Within DFT (r2SCAN), AuHfN (space group I4/mmm) is found to have a field gradient's asymmetry (Hf) of 0.00, a field gradient Vzz (N) of 0.86 ×10²¹ V/m² and a field gradient's asymmetry (N) of 0.00.
Pb replacing Al (site 3 of 3) in RuNi₄Al₅ (space group P4/mmm, no. 123) (1 of 20 replaced) was studied in optB88-vdW, where its density of states within about 0.4 eV of the Fermi level equals 0.442 states/eV per atom.
Within r2SCAN+rVV10, Fr₂TmAgCl₆ (space group Fm3̄m, no. 225) is found to have a formation energy of -2.22 eV/atom.
Li₂CePuF₈ (space group I4̄, no. 82) was studied in r2SCAN+U, where its electron density of states mass equals 35 m_e, its effective density of conduction states at 300 K equals 5.2e+21 per cm³, its distance to the next conduction band of its spin equals 0.19 eV, its distance to the conduction bottom of the other spin equals 1.53 eV, its hole density of states mass equals 33 m_e and its effective density of valence states at 300 K equals 4.8e+21 per cm³.
Within r2SCAN with HSE06 band edges, a Cl-on-O antisite defect in Ca₂VO₄Cl (space group Pbcm, no. 57) (crystallographic site 8e at (0.46, 0.23, 0.62), synthesis conditions most favoring the defect) (remark: further charges may be stable) is found to have a formation energy with Fermi level at valence band top (charge 0) of 1.96 eV.
Sc₂MgZn₈ (space group Immm, no. 71) was studied in DFT (r2SCAN), where its electrons per atom (filled shells, Sc 3d) equals 2.5, its band centre from the Fermi level (filled shells, Sc 3d) equals -1.94 eV, its electrons per atom (filled shells, Zn 3d) equals 10 and its band centre from the Fermi level (filled shells, Zn 3d) equals -7.70 eV.
Within GFN1-xTB (tight binding), ordered In₀.₅Al₀.₅P₀.₅As₀.₅ (space group R3m, no. 160) is found to have a volume of 23.7 Å³/atom.
Within hybrid DFT (HSE06), Lu (space group P63/mmc) (+3% biaxial strain in the (11-20) plane, other dimensions held) (remark: without LO-TO splitting) is found to have a highest zone-center phonon frequency of 110 cm-1.
Within PET-MAD-S 1.6 (machine-learned potential), TiOs2Si (space group Fm-3m) is found to have a lowest optical phonon at the zone centre (negative if imaginary) of 196.8 cm⁻¹.
Within r2SCAN+rVV10, YSiTe₃ (space group P3̄1m, no. 162) is found to have a nearest neighbours (Si–Si) of 2.31 Å, a nearest neighbours (Si–Te) of 2.52 Å and a nearest neighbours (Y–Te) of 3.10 Å.
SrMn₂(PO₄)₂ (space group R3̄, no. 148) (at a temperature of 300 K) was studied in r2SCAN+U, where its lattice thermal conductivity within one 100 nm grain (a) equals 1.5 W/(m K), its lattice thermal conductivity within one 100 nm grain (b) equals 1.5 W/(m K) and its lattice thermal conductivity within one 100 nm grain (c) equals 1.2 W/(m K).
A (001) slab of MnIr₅ (space group P2/m, no. 10) (outermost layer 2 Ir, subsurface MnIr) was studied in DFT (r2SCAN), where its surface energy equals 2.13 J/m2.
NbRhGa (space group P6̄m2, no. 187) was studied in DFT (r2SCAN), where its mean interband ε2 from 800 to 2500 nm equals 11.
C15H18ClNO2 (space group P-1) was studied in r2SCAN + SOC, where its valence spin splitting equals 0.00 meV, its valence spin splitting coefficient α equals 0.00 eV Å, its conduction spin splitting equals 0.00 meV and its conduction spin splitting coefficient α equals 0.00 eV Å.
Y2SnSe4 (space group Fd-3m) was studied in r2SCAN+rVV10, where its mean Bader basin volume (Y) equals 15.4 Å³, its mean Bader basin volume (Sn) equals 30.1 Å³ and its mean Bader basin volume (Se) equals 38.4 Å³.
Ra3CaO4 (space group Cmmm) was studied in HISS+SOC, where its lowest optical phonon at the zone centre (negative if imaginary) equals -124.3 cm⁻¹.
SbGaTe₃ (space group P2₁/m, no. 11) was studied in MACE-MPA-0+D3(BJ) (machine-learned potential), where its lowest optical phonon at the zone centre (negative if imaginary) equals 20.42 cm⁻¹.
monoclinic Dy₂O₃ was studied in DFT (r2SCAN), where its electron Frohlich coupling equals 3.13, its electron polaron binding equals 198 meV, its electron polaron mass equals 2.1 m_e, its hole Frohlich coupling equals 5.14, its hole polaron binding equals 333 meV and its mean longitudinal polar phonon equals 60 meV.
a film of cubic MgS(100) on rhombohedral LaAlO₃(101̄4) was studied in r2SCAN+rVV10 with HSE06 band edges, where its valence offset (film less substrate) equals 1.87 eV and its conduction offset (film less substrate) equals 0.466 eV.
FeRh₂Ir₂ (space group Immm, no. 71) was studied in DFT (r2SCAN) (remark: metallic, and in good metals electrons carry most of the heat), where its bulk over shear modulus equals 1.85, its longitudinal sound speed equals 5.57 km/s, its transverse sound speed equals 3.12 km/s, its mean sound speed equals 3.47 km/s, its Debye temperature equals 433 K and its minimum lattice thermal conductivity equals 1.2 W/(m K).
P-4m2 AlInP2(100) [zincblende (110)] on F-43m ZnSe(110) was studied in r2SCAN+rVV10, where its work of separation equals 1.66 J/m², its shortest distance across equals 2.31 Å and its interface dipole equals 0.13 eV.
Within r2SCAN+rVV10, a tetragonal BaAu₂O₄(112)/cubic InSb(110) stack is found to have a shortest distance across of 1.96 Å and an interface dipole of 0.614 eV.
Within DFT (r2SCAN), Ta2CuZn (space group P4mm) is found to have a mean Bader basin volume (Ta) of 17.0 Å³, a mean Bader basin volume (Cu) of 13.6 Å³ and a mean Bader basin volume (Zn) of 13.7 Å³.
Within HSE06 + SOC, valence-band holes in NbCoSn (space group F4̄3m, no. 216) is found to have a Seebeck coefficient at 900 K (doping 1e+18 per cm³) of 852 μV/K, a Seebeck coefficient at 900 K (doping 1e+19 per cm³) of 674 μV/K, a Seebeck coefficient at 900 K (doping 1e+20 per cm³) of 477 μV/K and a Seebeck coefficient at 900 K (doping 1e+21 per cm³) of 282 μV/K.
BaIr₄Sn₆ (space group I4̄2m, no. 121) was studied in DFT (r2SCAN), where its shear modulus equals 51.2 GPa, its Young's modulus equals 135 GPa, its Poisson ratio equals 0.32, its density equals 11 g/cm³, its hydrostatic bulk modulus equals 123 GPa and its universal anisotropy index equals 3.2.
Within DFT (r2SCAN), Y₂Al₃Sn (space group Pmm2, no. 25) is found to have a unscreened plasma energy of free electrons of 3.81 eV, a least unscreened plasma energy over polarisations of 3.14 eV, a lowest plasmon of 13.91 eV, a plasmonic quality −ε1/ε2 at 633 nm of 0.03, a sunlight absorbed by an opaque piece of 46 % and a daylight through a 10 nm film of 21 %.
Hf2Rh2Sn (space group P4/mbm) was studied in DFT (r2SCAN), where its electrons per atom (filled shells, Hf 5d) equals 2.9, its band centre from the Fermi level (filled shells, Hf 5d) equals -2.86 eV, its electrons per atom (filled shells, Rh 4d) equals 8.3, its band centre from the Fermi level (filled shells, Rh 4d) equals -2.99 eV, its electrons per atom (filled shells, Sn 5s) equals 1.3 and its band centre from the Fermi level (filled shells, Sn 5s) equals -7.97 eV.
OsTe2 (space group Pa-3) was studied in DFT (r2SCAN), where its reflectance (450 nm) equals 47 %, its reflectance (550 nm) equals 47 %, its reflectance (633 nm) equals 44 % and its reflectance (650 nm) equals 43 %.
NaO₃I (space group R3m, no. 160) was studied in DFT (r2SCAN) (remark: doubtful), where its mean distance to the nearest neighbour equals 1.928 Å, its lattice constant a equals 5.986 Å and its lattice constant c equals 8.504 Å.
Within PBE0, H at an interstitial site adjacent to the O vacancy in argutite (GeO₂) (remark: the atom fills the vacancy) is found to have a binding energy (positive if they attract) (v_O(0) + H_i(+1) → v_O–H_i(+1)) of 1.32 eV.
Bi₇Nb₃O₁₈ (space group P1, no. 1) was studied in hybrid DFT (HSE06), where its calculated least direct gap equals 3.29 eV, its calculated band gap with spin-orbit coupling equals 3.25 eV and its calculated least direct gap with spin-orbit coupling equals 3.25 eV.
A neutral O interstitial in SrAu4Sb (space group F-43m) (24-atom cell, from the pure elements) was studied in hybrid DFT (HSE06) (remark: doubtful: it includes the strain energy of another functional's geometry), where its formation energy equals -0.89 eV.